MoLi2NaO4 in P-42c
functional: r2SCAN meta-GGA
remark: another spin order may be lower
net moment: 1.00 μB/formula unit

K3LiFe2F9 in P4/mmm
functional: PBE+U
magnetic moment: 0.00 μB/formula unit

BaTaN2 in P4/nmm
functional: r2SCAN meta-GGA
magnetic moment: 0.41 μB per formula unit

PbTlPd3S2 in R-3m
functional: r2SCAN meta-GGA
magnetic moment: 0.00 μB per formula unit